Simulation summary

compound	symmetry	theory	remark	result
GdAgS2	R3m	DFT (PBE)	another spin order may be lower	net magnetic moment 7.0 μB per formula unit
cubic Ti2MnPd20C6	#225	DFT (PBE)	another spin order may be lower	net magnetic moment 4.26 μB/formula unit
CuGeF6	P-1	HSE06 hybrid DFT	other calculations of this phase find no net moment	net magnetisation 1.00 μB per formula unit
tetragonal Ba2RhPd4Sb3	#115	r2SCAN meta-GGA	-	total magnetic moment 1.11 μB/formula unit
CaLaAlTiO6	Pc	r2SCAN meta-GGA	-	net magnetisation 0.00 μB per formula unit
Cs3Li2Tl5O10	P3m1	r2SCAN meta-GGA	-	magnetic moment per formula unit 0.00 μB
monoclinic Mn2WO5	#12	r2SCAN+U	-	total magnetic moment 0.00 μB/formula unit
hexagonal LiIr	#187	DFT (PBEsol)	-	net moment 0.00 μB/formula unit
Mn3Sn2	Pnma	r2SCAN meta-GGA	the magnetic order is undecided	magnetic moment per formula unit 10.61 μB
inverse Heusler Fe2CoSi	-	rev-vdW-DF2	-	magnetic moment 4.91 μB per formula unit
CrB-type scandium monosilicide	-	r2SCAN meta-GGA	-	net moment per formula unit 0.00 μB
trigonal ZrMnNi2Ga2	#164	r2SCAN meta-GGA	-	magnetic moment per formula unit 0.00 μB